formula, case, functional, "Eb (Al_Ge′ + P_Ge• ⇌ (Al_Ge-P_Ge)×, energy cost of separating the pair) [eV]"
Ge-I, Al–P complex (AlGe–PGe), HSE06, 0.67